First-principles data

| Compound | Symmetry | Functional | Intrinsic Seebeck coefficient at 300 K [uV/K] | Intrinsic Seebeck coefficient at 600 K [uV/K] | Intrinsic Seebeck coefficient at 900 K [uV/K] |
|---|---|---|---|---|---|
| ErAgSn | P6_3mc, #186 | hybrid DFT (HSE06) | -11 | -20 | -27 |